crystal  symmetry  functional  entropy S at T = 298.15 K [J/(mol K)]  experiment
trigonal Sc2O2S  P-3m1, No. 164  PBEsol  91.90  Sc2O2S (hexagonal, P63/mmc): standard entropy 90.8 J/(mol K) (298 K)
trigonal GaB2NSb2  P3m1, No. 156  r2SCAN  126.84  -
trigonal SrZn2N2  P-3m1, No. 164  PBEsol  124.20  -
hexagonal SiGe  P-6m2, No. 187  PBEsol  51.78  -
trigonal Zr2CN4  P-3m1, No. 164  r2SCAN  116.55  -
CaMg2PAs  P3m1  PET-OMAD-S (machine-learned potential)  142.45  -
tetragonal ZrO2  P4_2/nmc, No. 137  PET-OMAD-S (machine-learned potential)  55.53  ZrO2 (phase not stated): standard entropy 50.4 J/(mol K) (298 K)
tetragonal CsBe4As3  P4/mmm, No. 123  PBEsol  218.08  -